Mg on Zn's site in MgZnSe2 (space group Pmn21) (in the growth that favours it most) was studied in r²SCAN+rVV10 with HSE06 band edges, where its defect formation energy of the 0 charge state for E_F at the valence band edge equals -0.02 eV.